compound	space group	functional	remark	result
CuInSrZn2	Imm2, orthorhombic	r2SCAN	-	E_form -0.24 eV atom⁻¹
ZrSi2 on Si(110), with segregated In	-	r2SCAN with HSE06 band edges	this method failed its lab check	barrier height Φ_Bn 0.60 eV; barrier height Φ_Bp 0.52 eV
MgZr4	I4/m	r2SCAN	-	Zr–Zr nearest-neighbor distance 3.09 Å; Mg–Zr nearest-neighbor distance 3.12 Å
zeta′-Au5Sn	-	PBEsol	-	net spin moment 0.00 μB/atom
BrHOTh	R-3m, rhombohedral	SevenNet-0+D3(BJ) (machine-learned potential)	-	E_form -2.37 eV atom⁻¹
BAs (110) deposited on LaSF (001)	-	r2SCAN+rVV10	-	W_sep 0.38 J m⁻²; shortest interatomic distance across the interface 1.95 Å; interface dipole Δ 0.65 eV
dysprosium stannate	Fd-3m, cubic	r2SCAN	4f levels left out	calculated E_gap 3.60 eV
RbIn4Br5	I4/m	r2SCAN+rVV10 shifted to the HSE06 gap	-	calculated absorption threshold measured from the band-gap energy 0.01 eV; energy at which direct absorption first reaches 10 per micrometre 3.02 eV; optical absorption coefficient for vertical transitions at a wavelength of 589 nm 0.00 per μm; ideal solar conversion efficiency of a 0.5 micron thick PV cell without phonon-assisted absorption 17.0 %
AgAlCu	C2/m, monoclinic	r2SCAN	-	Cu–Al nearest-neighbor distance 2.51 Å; Cu–Ag nearest-neighbor distance 2.67 Å
As32Be16Ge8Sn7V	P-4, tetragonal	r2SCANh	-	mass density 4.98 g/cm3; decomposition energy (negative if stable) 34 meV atom⁻¹
CGaSbSc4	Cmcm, orthorhombic	r2SCAN	-	electronic DOS at the Fermi energy 0.095 per eV per atom
BrNaORb2	P4/mmm, tetragonal	r2SCAN+rVV10 shifted to the HSE06 gap	-	calculated absorption threshold measured from the band-gap energy 0.05 eV; energy at which direct absorption first reaches 10 per micrometre 4.98 eV; optical absorption coefficient for vertical transitions at a wavelength of 589 nm 0.00 per μm; ideal solar conversion efficiency of a 0.5 micron thick PV cell without phonon-assisted absorption 15.2 %
Ta4Fe7Si6	Im-3m	r2SCAN	-	D(E_F) with spin-orbit interaction 0.25 per eV per atom; cohesive energy with SOC 5.65 eV atom⁻¹
TiAl (001) deposited on Ba3P4 (100), fit 3	-	r2SCAN+rVV10	-	shortest interatomic distance across the interface 2.38 Å
VTa2B2	P4/mbm	LDA	-	volume per atom 11.3 A^3/atom
Hf2S2SeTe3Zr	Cm, monoclinic	r2SCAN+D3(BJ)	-	E_form -1.39 eV atom⁻¹